CsUTe2F in P21/m, #11
functional: r2SCAN+rVV10
heat of formation: -1.92 eV/atom

Ra3SeO6 in R-3, #148
functional: r²SCAN
E(VB) − E(VB−1): 0.00 eV

chromium boride (Cr5B3) in I4/mcm, #140
functional: HSE
m_spin(Cr): 2.32 Bohr magnetons

Rh4Co2Al3Pt3 intermetallic in Cmmm, #65, superlattice with a 1 + 1 repeat
functional: r²SCAN
calculated band gap Eg: 0.00 eV